First-principles data

| Compound | Symmetry | Case | Theory | Binding energy of a single interstitial N atom [eV] | ΔV$_{rel}$(N_i) [Å^3] | ΔM$_{tot}$ of the cell on adding one N atom [μB] |
|---|---|---|---|---|---|---|
| monoclinic Sn$_4$Pd$_3$ | No. 12 | nitrogen interstitial | r²SCAN | -1.57 | 8.6 | 0.00 |